| compound | symmetry | theory | result |
|---|---|---|---|
| LaCuNb2O7Br | P4/mmm | r²SCAN+U | shortest Nb–O bond length 1.78 Å; shortest Cu–O bond length 1.85 Å; shortest La–O bond length 2.66 Å; shortest Cu–Br bond length 2.75 Å |
| Sc4Pd5In | P4/mmm | DFT-r2SCAN | shortest Sc–Pd bond length 2.82 Å; shortest Pd–In bond length 2.86 Å |
| TiRhAl | P-62m | DFT-r2SCAN | shortest Rh–Al bond length 2.53 Å; shortest Ti–Rh bond length 2.70 Å |
| Zr6GaBi | Pm-3 | DFT-r2SCAN | Zr–Zr nearest-neighbor distance 2.73 Å; shortest Zr–Ga bond length 3.11 Å; shortest Zr–Bi bond length 3.15 Å |